Simulation summary

1. monoclinic intermetallic V₆Cr₂Ga (space group C2/m): r²SCAN V-3d N(E_F) per eV per V atom 0.84, Cr-3d N(E_F) per eV per Cr atom 0.69, Ga-4s N(E_F) per eV per Ga atom 0.055, Ga-4p N(E_F) per eV per Ga atom 0.39
2. orthorhombic intermetallic Y₃Ga₂Al (space group Pnma): r²SCAN Y-4d N(E_F) per eV per Y atom 0.76, Ga-4s N(E_F) per eV per Ga atom 0.010, Ga-4p N(E_F) per eV per Ga atom 0.28, Al-3p N(E_F) per eV per Al atom 0.27
3. Hf3CoPd2Zn3 (space group P-62m): r²SCAN Hf-5d N(E_F) per eV per Hf atom 0.46, Co-3d N(E_F) per eV per Co atom 0.26, Pd-4d N(E_F) per eV per Pd atom 0.058, Zn-3d N(E_F) per eV per Zn atom 0.005
4. tetragonal intermetallic NbPd₉Ga₂ (space group P4/mmm): r²SCAN Nb-4d N(E_F) per eV per Nb atom 0.49, Pd-4d N(E_F) per eV per Pd atom 0.34, Ga-4s N(E_F) per eV per Ga atom 0.059, Ga-4p N(E_F) per eV per Ga atom 0.11
5. hexagonal Ge2 Mg3 Ru3 Si1 (space group P-62m): r²SCAN Ru-4d N(E_F) per eV per Ru atom 0.68, Ge-4s N(E_F) per eV per Ge atom 0.026, Ge-4p N(E_F) per eV per Ge atom 0.49, Si-3p N(E_F) per eV per Si atom 0.13
6. trigonal europium cadmium arsenide (EuCd₂As₂) (space group P-3m1): r²SCAN+rVV10 Eu-5d N(E_F) per eV per Eu atom 0.007, Eu-4f N(E_F) per eV per Eu atom 0.13, Cd-4d N(E_F) per eV per Cd atom 0.001, As-4s N(E_F) per eV per As atom 0.003, As-4p N(E_F) per eV per As atom 0.017
7. monoclinic intermetallic La₄CuIn (space group C2/c): r²SCAN La-5d N(E_F) per eV per La atom 1.13, La-4f N(E_F) per eV per La atom 0.11, Cu-3d N(E_F) per eV per Cu atom 0.10, In-5s N(E_F) per eV per In atom 0.032, In-5p N(E_F) per eV per In atom 0.52
8. orthorhombic intermetallic Ti₃Nb (space group Amm2): r²SCAN Ti-3d N(E_F) per eV per Ti atom 1.04, Nb-4d N(E_F) per eV per Nb atom 0.89
9. monoclinic Ir1 La4 S1 Se2 (space group P2/m): r²SCAN+rVV10 La-5d N(E_F) per eV per La atom 0.90, La-4f N(E_F) per eV per La atom 0.093, Ir-5d N(E_F) per eV per Ir atom 0.21, Se-4p N(E_F) per eV per Se atom 0.075, S-3p N(E_F) per eV per S atom 0.053
10. tetragonal intermetallic Rh₂Pt₉Cu (space group P4/mmm): r²SCAN Rh-4d N(E_F) per eV per Rh atom 1.81, Pt-5d N(E_F) per eV per Pt atom 1.24, Cu-3d N(E_F) per eV per Cu atom 0.33
11. L21 YPd₂In: r²SCAN Y-4d N(E_F) per eV per Y atom 0.60, Pd-4d N(E_F) per eV per Pd atom 0.22, In-5s N(E_F) per eV per In atom 0.048, In-5p N(E_F) per eV per In atom 0.61
12. tetragonal intermetallic La₂Ag (space group P4/mmm): r²SCAN La-5d N(E_F) per eV per La atom 1.32, La-4f N(E_F) per eV per La atom 0.14, Ag-4d N(E_F) per eV per Ag atom 0.067
13. tetragonal intermetallic Pt₂NiSn (space group I4/mmm): r²SCAN Pt-5d N(E_F) per eV per Pt atom 0.32, Ni-3d N(E_F) per eV per Ni atom 0.86, Sn-5s N(E_F) per eV per Sn atom 0.030, Sn-5p N(E_F) per eV per Sn atom 0.15
14. tetragonal intermetallic La₄ScIn₃ (space group I4/mmm): r²SCAN La-5d N(E_F) per eV per La atom 0.94, La-4f N(E_F) per eV per La atom 0.11, Sc-3d N(E_F) per eV per Sc atom 1.45, In-5s N(E_F) per eV per In atom 0.041, In-5p N(E_F) per eV per In atom 0.37
15. triclinic intermetallic BaSr₆Ca₃ (space group P-1): r²SCAN Ba-5d N(E_F) per eV per Ba atom 1.17, Sr-4d N(E_F) per eV per Sr atom 0.83, Ca-3d N(E_F) per eV per Ca atom 0.52
16. monoclinic gold tin telluride (Au₂SnTe₃) (space group C2/m): r²SCAN+rVV10 Au-5d N(E_F) per eV per Au atom 0.22, Sn-5s N(E_F) per eV per Sn atom 0.17, Sn-5p N(E_F) per eV per Sn atom 0.15, Te-5s N(E_F) per eV per Te atom 0.017, Te-5p N(E_F) per eV per Te atom 0.56